* Cu$_{3}$Sb$_{0.25}$Fe$_{0.75}$S$_{4}$ in I-42m, randomly mixed alloy: r2SCAN E$_{form}$ -0.4 eV atom⁻¹
* Nb$_{2}$TaTi in Pmmm: HSE06 E$_{form}$ 0.1 eV atom⁻¹
* Co$_{4}$TaSc$_{3}$ in P4/mmm: MACE-MPA-0 (machine-learned potential) E$_{form}$ -0.3 eV atom⁻¹